Calculated properties

[DFT (PBEsol)] LiCrSe₂ (R3̄m): volume of the conventional unit cell (hexagonal axes) = 214.2 Å³, number of atoms in the cell = 12
[r2SCAN meta-GGA] BaAgI₅Br (P1): conventional cell volume (8 atoms) = 366.6 Å³
[r2SCAN meta-GGA] Pb₃Th₅O₄ (P4/mmm): cell volume V (Z = 1) = 274.0 Å³
[r2SCAN+rVV10] UO(OH)Cl·H₂O (P1): volume of the conventional unit cell (Z = 1) = 97.28 Å³
[r2SCAN meta-GGA] W₂Mo (Fmmm): cell volume V = 190.6 Å³, number of formula units Z = 4, volume per atom = 15.88 Å³
[SevenNet-0 (machine-learned potential)] Co3NiSiSn (P3m1): unit cell volume (6 atoms) = 73.54 Å³
[PET-OMat-S (machine-learned potential)] wurtzite gallium nitride (P6₃mc): cell volume V = 47.02 Å³, number of atoms in the cell = 4
[r2SCAN meta-GGA] Cu2ZnSnS4 (I-4): cell volume V (16 atoms) = 317.0 Å³
[r2SCAN meta-GGA] ZrPtZn₁₁ (C2/m): cell volume V = 384.0 Å³, number of formula units Z = 2, volume per atom = 14.77 Å³
[r2SCAN meta-GGA] TiTa₂O₆ (P1̄): unit cell volume = 409.3 Å³, number of atoms in the cell = 36, volume per atom = 11.37 Å³
[PBE0] hexagonal InGaO₃: unit cell volume = 114.7 Å³, number of atoms in the cell = 10
[SevenNet-l3i5 (machine-learned potential)] Pb2ZrO4 (I4/mmm): cell volume (14 atoms) = 228.2 Å³